Calculated properties

Compound	Symmetry	Case	Method	Computed E_gap [eV]	observed
rock-salt barium monoselenide	Fm-3m, No. 225	on the r2SCAN+rVV10 structure	an optimally tuned hybrid with spin-orbit coupling	3.45	band gap = 3.42 eV (NaCl structure, 2 K, indirect, X-Gamma)